compound, symmetry, functional, density of states at the Fermi level [per eV per atom]
Ni3Rh4Ir2, "C2/m, no. 12", r²SCAN, 1.19
Ti4Cr4Si7, "I4/mmm, no. 139", r²SCAN, 0.56
SrNiAuGa2, P4/nmm, r²SCAN, 0.46
ScNiRhGa, "F-43m, no. 216", r²SCAN, 0.63
Ti4Ru7Sb6, Im-3m, r²SCAN, 0.62
Y2ZrFe9, R-3m, r²SCAN, 0.61
Er2CuGe6, "Amm2, no. 38", r²SCAN, 0.21
Sc2PtP, Amm2, r²SCAN, 0.35
Cr8P5, "Amm2, no. 38", r²SCAN, 0.39
ScMgIr2, "Fm-3m, no. 225", r²SCAN, 0.40
W6Mo5Mn, "P-1, no. 2", r²SCAN, 0.51
Tl3Mn2ScSe6, "C2/m, no. 12", r²SCAN, 0.38
Ni8Ge2B3, Pmmn, r²SCAN, 0.24
Ti4MoMn5, P4/mmm, r²SCAN, 0.58
AuGaAl, F-43m, r²SCAN, 0.28
ScZrGa, "P63/mmc, no. 194", r²SCAN, 0.45